Calculated properties

[r2SCAN+rVV10] Cs₂LiGaP₂ (Ibam): mean Bader basin volume (Cs) = 36.2 Å³, mean Bader basin volume (Li) = 3.9 Å³, mean Bader basin volume (Ga) = 14.5 Å³, mean Bader basin volume (P) = 34.7 Å³